Simulation summary

CdZnSeS (space group R3m) / an optimally tuned hybrid (PBE-based) / tuned share of exact exchange at short range 33.8 % / spread of the Wannier function that it's tuned on 2.95 Å²